DFT results

rhombohedral AlSnN [R-3m, rhombohedral] / r²SCAN+rVV10 / magnetic moment 0.00 μ_B/atom
a-Cu0.66Si0.34 / r2SCAN meta-GGA (remark: a learned potential made the glass; some cells are partly ordered) / harmonic cV at 500 K 0.469 J g⁻¹ K⁻¹ / harmonic cV at 600 K 0.474 J g⁻¹ K⁻¹